Q: What does DFT (LDA) give for InScAl2N4 [P3m1]?
A: The volume per atom is 12 Å³/atom.

Task: estimate the Stillinger-Weber (force field) result for monoclinic Cd3Zn4SSe6 [#8].
Answer: Voigt–Reuss–Hill shear modulus 31.80 GPa, modulus of elasticity (Hill average) 81.89 GPa, ν (Hill average) 0.288, polycrystalline P-wave velocity 4.452 km/s, transverse sound velocity v_t of the polycrystalline aggregate 2.431 km/s and elastic-constant Debye temperature T_D 278.5 K

Q: What does HSE06+D3 give for a sheet of ScAgP2Se6 [P-31c] (4 layers)?
A: The cleavage energy is 0.2 J m-2.

Task: estimate the r2SCAN+rVV10 result for RbAg2Sc3Te6 [C2/m].
Answer: volume per atom 31 Å³/atom

Q: What does r2SCAN+rVV10 give for monoclinic SnI2O6F2 [#4]?
A: The slope of E_g versus pressure is 20.8 meV/GPa, the theoretical band gap volume deformation potential is -0.84 eV, the theoretical a_V (lowest direct gap) is -0.64 eV and the bulk modulus under hydrostatic loading is 40.3 GPa.

Task: estimate the DFT (r2SCAN) result for HfSiO4 [P63mc].
Answer: formation enthalpy -3.2 eV atom⁻¹
Measurements on HfSiO4 (hafnon (zircon structure), I41/amd) find a formation enthalpy of -2050.6 kJ/mol (298 K, drop solution calorimetry).

Task: estimate the r2SCAN+rVV10 result for CdI2-type NiO2.
Answer: bulk elastic modulus 85 GPa

Q: What does DFT (r2SCAN) give for tetragonal NbW4Mo5 [#123] (uniaxial [001] strain of +1%)?
A: The theoretical band-gap energy is 0.0 eV.

Task: estimate the DFT-PBEsol result for cubic ordered Na2Se0.25S0.75 [#221].
Answer: formation enthalpy -1.1 eV atom⁻¹

Q: What does r2SCAN+rVV10 give for Fm-3m InTe(100) on P21 HfZrO4(001) [ferroelectric hafnia (100)] (remark: this method failed a lab check: work of separation)?
A: The work of separation is 0.49 J m-2.

Q: What does DFT-PBEsol give for monoclinic Sn2Te2SeS [#6]?
A: The volume per atom is 27 Å³/atom.

Q: What does hybrid DFT (HSE06) give for MgTeO3 [Pnma]?
A: The theoretical band-gap energy is 4.7 eV.